Simulation summary

We ran PET-OMat-S (machine-learned potential) on YRh<sub>2</sub>Ge<sub>2</sub> (space group I4/mmm) and found that its cell volume (Z = 2) is 177.8 Å³ and its volume per atom is 17.78 Å³. When GaAl3N2Sb2 (space group Cmm2) is calculated with MACE-MPA-0 (machine-learned potential), the cell volume is 303.9 Å³, the number of atoms in the cell is 16 and the volume per atom is 18.99 Å³. We ran r2SCAN on Tm2V3Ge4 (space group Pnma) and found that its cell volume is 614.9 Å³ and its number of atoms in the cell is 36. When Pd<sub>4</sub>AgTe (space group P2<sub>1</sub>/m) is calculated with r2SCAN+rVV10, the cell volume is 200.6 Å³ and the number of atoms in the cell is 12. We ran optB86b-vdW on IrSn<sub>2</sub> (space group I4/mcm) and found that its cell volume is 240.6 Å³ and its number of formula units Z is 4. We ran PBEsol on AgCuCdSiTe<sub>4</sub> (space group I-4) and found that its cell volume (Z = 2) is 461.0 Å³. We ran r2SCAN+rVV10 on CuCoAuSe3 (space group C2/m) and found that its cell volume is 480.2 Å³ and its number of atoms in the cell is 24. When Dy2Ru2GaSi3 (space group P21/m) is calculated with r2SCAN, the cell volume is 287.4 Å³ and the number of formula units Z is 2. When YFe<sub>2</sub>Al<sub>2</sub>C (space group P4/mmm) is calculated with r2SCAN, the cell volume is 81.41 Å³, the number of formula units Z is 1 and the volume per atom is 13.57 Å³. We ran MACE-MPA-0 (machine-learned potential) on CsSbF<sub>6</sub> (space group R-3) (remark: doubtful) and found that its cell volume (hexagonal axes, Z = 3) is 498.6 Å³. When A-type Y2O3 (space group P-3m1) is calculated with PET-MAD-S 1.6 (machine-learned potential), the cell volume (5 atoms) is 67.94 Å³ and the volume per atom is 13.59 Å³. When W2RuCo (space group P4/mmm) is calculated with PBEsol, the cell volume is 54.70 Å³ and the number of atoms in the cell is 4. When Hg4MgSeTe4 (space group I-4) is calculated with r2SCAN, the cell volume (20 atoms) is 678.4 Å³. We ran PET-OMat-S (machine-learned potential) on cubic perovskite CsPbCl<sub>3</sub> and found that its cell volume is 188.6 Å³ and its number of formula units Z is 1. When CrB-type YGe is calculated with mBEEF, the cell volume is 181.5 Å³ and the number of atoms in the cell is 8. When Sc<sub>2</sub>Au<sub>2</sub>SnSi (space group R3m) is calculated with r2SCAN, the cell volume (hexagonal axes) is 378.0 Å³ and the number of atoms in the cell is 18.